DFT results

Calculations on V8Mo3 (C2/m) with r2SCAN yield a states at the Fermi level per eV per atom of its element (V 3d) of 1.21 and a states at the Fermi level per eV per atom of its element (Mo 4d) of 0.48.
Calculations on Rb6PbF12 (R-3) with r2SCAN yield a states at the Fermi level per eV per atom of its element (Pb 6s) of 0.00, a states at the Fermi level per eV per atom of its element (Pb 6p) of 0.00 and a states at the Fermi level per eV per atom of its element (F 2p) of 1.18.
With r2SCAN, we obtain for ScNi4Al8 (I4/mmm) a states at the Fermi level per eV per atom of its element (Sc 3d) of 0.71, a states at the Fermi level per eV per atom of its element (Ni 3d) of 0.41 and a states at the Fermi level per eV per atom of its element (Al 3p) of 0.18.
Calculations on Nb6RhSb (Pm-3) with r2SCAN yield a states at the Fermi level per eV per atom of its element (Nb 4d) of 1.33, a states at the Fermi level per eV per atom of its element (Rh 4d) of 1.08, a states at the Fermi level per eV per atom of its element (Sb 5s) of 0.042 and a states at the Fermi level per eV per atom of its element (Sb 5p) of 0.28.
With r2SCAN, we obtain for La2MgPd4Ga3 (P-4m2) a states at the Fermi level per eV per atom of its element (La 5d) of 0.95, a states at the Fermi level per eV per atom of its element (La 4f) of 0.11, a states at the Fermi level per eV per atom of its element (Pd 4d) of 0.25, a states at the Fermi level per eV per atom of its element (Ga 4s) of 0.060 and a states at the Fermi level per eV per atom of its element (Ga 4p) of 0.75.
Calculations on Ni2Pd4Cu3 (C2/m) with r2SCAN yield a states at the Fermi level per eV per atom of its element (Ni 3d) of 1.09, a states at the Fermi level per eV per atom of its element (Pd 4d) of 0.43 and a states at the Fermi level per eV per atom of its element (Cu 3d) of 0.18.
With r2SCAN, we obtain for SrPdGa11 (C2/m) a states at the Fermi level per eV per atom of its element (Sr 4d) of 0.23, a states at the Fermi level per eV per atom of its element (Pd 4d) of 0.17, a states at the Fermi level per eV per atom of its element (Ga 4s) of 0.087 and a states at the Fermi level per eV per atom of its element (Ga 4p) of 0.22.
Calculations on CaBi2IrO8 (Cmmm) with r2SCAN yield a states at the Fermi level per eV per atom of its element (Ca 3d) of 0.020, a states at the Fermi level per eV per atom of its element (Bi 6s) of 0.078, a states at the Fermi level per eV per atom of its element (Bi 6p) of 0.007, a states at the Fermi level per eV per atom of its element (Ir 5d) of 0.35 and a states at the Fermi level per eV per atom of its element (O 2p) of 0.093.
With r2SCAN, we obtain for Dy2B4C (Immm) a states at the Fermi level per eV per atom of its element (Dy 5d) of 0.35, a states at the Fermi level per eV per atom of its element (B 2p) of 0.14 and a states at the Fermi level per eV per atom of its element (C 2p) of 0.17.
With r2SCAN, we obtain for Zr6SnTe (Pm-3) a states at the Fermi level per eV per atom of its element (Zr 4d) of 1.30, a states at the Fermi level per eV per atom of its element (Sn 5s) of 0.019, a states at the Fermi level per eV per atom of its element (Sn 5p) of 0.26, a states at the Fermi level per eV per atom of its element (Te 5s) of 0.027 and a states at the Fermi level per eV per atom of its element (Te 5p) of 0.10.
With r2SCAN, we obtain for MnPd5Zn2 (I4/mmm) a states at the Fermi level per eV per atom of its element (Mn 3d) of 0.096, a states at the Fermi level per eV per atom of its element (Pd 4d) of 0.13 and a states at the Fermi level per eV per atom of its element (Zn 3d) of 0.005.
With r2SCAN, we obtain for Ti6Cr7 (R-3m) a states at the Fermi level per eV per atom of its element (Ti 3d) of 0.77 and a states at the Fermi level per eV per atom of its element (Cr 3d) of 0.66.
Calculations on ScNiAs2 (I4/mmm) with r2SCAN yield a states at the Fermi level per eV per atom of its element (Sc 3d) of 0.46, a states at the Fermi level per eV per atom of its element (Ni 3d) of 0.88, a states at the Fermi level per eV per atom of its element (As 4s) of 0.024 and a states at the Fermi level per eV per atom of its element (As 4p) of 0.29.
Calculations on VRu3Si2 (P4/mmm) with r2SCAN yield a states at the Fermi level per eV per atom of its element (V 3d) of 1.15, a states at the Fermi level per eV per atom of its element (Ru 4d) of 0.21 and a states at the Fermi level per eV per atom of its element (Si 3p) of 0.071.
With r2SCAN, we obtain for YFe6Sn6 (Immm) a states at the Fermi level per eV per atom of its element (Y 4d) of 0.59, a states at the Fermi level per eV per atom of its element (Fe 3d) of 0.48, a states at the Fermi level per eV per atom of its element (Sn 5s) of 0.034 and a states at the Fermi level per eV per atom of its element (Sn 5p) of 0.16.
With r2SCAN, we obtain for V3MoFe2 (Cmmm) a states at the Fermi level per eV per atom of its element (V 3d) of 0.83, a states at the Fermi level per eV per atom of its element (Mo 4d) of 0.24 and a states at the Fermi level per eV per atom of its element (Fe 3d) of 0.41.
With r2SCAN, we obtain for LiVPt6 (P4/mmm) a states at the Fermi level per eV per atom of its element (V 3d) of 1.35 and a states at the Fermi level per eV per atom of its element (Pt 5d) of 0.81.
With r2SCAN, we obtain for Y4In3Ga (P4/mmm) a states at the Fermi level per eV per atom of its element (Y 4d) of 0.61, a states at the Fermi level per eV per atom of its element (In 5s) of 0.055, a states at the Fermi level per eV per atom of its element (In 5p) of 0.19, a states at the Fermi level per eV per atom of its element (Ga 4s) of 0.075 and a states at the Fermi level per eV per atom of its element (Ga 4p) of 0.24.
Calculations on NiB (P212121) with r2SCAN yield a states at the Fermi level per eV per atom of its element (Ni 3d) of 0.54 and a states at the Fermi level per eV per atom of its element (B 2p) of 0.24.
With r2SCAN, we obtain for MgAl5 (P1) a states at the Fermi level per eV per atom of its element (Al 3p) of 0.27.
Calculations on TiTaGaC (P-6m2) with r2SCAN yield a states at the Fermi level per eV per atom of its element (Ti 3d) of 0.62, a states at the Fermi level per eV per atom of its element (Ta 5d) of 0.36, a states at the Fermi level per eV per atom of its element (Ga 4s) of 0.008, a states at the Fermi level per eV per atom of its element (Ga 4p) of 0.12 and a states at the Fermi level per eV per atom of its element (C 2p) of 0.028.
With r2SCAN, we obtain for LaRu2GaC (Cmcm) a states at the Fermi level per eV per atom of its element (La 5d) of 0.64, a states at the Fermi level per eV per atom of its element (La 4f) of 0.095, a states at the Fermi level per eV per atom of its element (Ru 4d) of 1.29, a states at the Fermi level per eV per atom of its element (Ga 4s) of 0.043, a states at the Fermi level per eV per atom of its element (Ga 4p) of 0.42 and a states at the Fermi level per eV per atom of its element (C 2p) of 0.22.
Calculations on YPt7Sb2 (I4/mmm) with r2SCAN yield a states at the Fermi level per eV per atom of its element (Y 4d) of 0.22, a states at the Fermi level per eV per atom of its element (Pt 5d) of 0.20, a states at the Fermi level per eV per atom of its element (Sb 5s) of 0.033 and a states at the Fermi level per eV per atom of its element (Sb 5p) of 0.27.
With r2SCAN, we obtain for Ba2Mg15Al2 (R-3m) a states at the Fermi level per eV per atom of its element (Ba 5d) of 0.78 and a states at the Fermi level per eV per atom of its element (Al 3p) of 0.29.